Calculated properties

band alignment in G0W0 (on r²SCAN's bands) predicts that the (0001) surface of trigonal Y2O2S has a surface IP (G0W0) of 6.74 eV and a surface EA (G0W0) of 1.83 eV.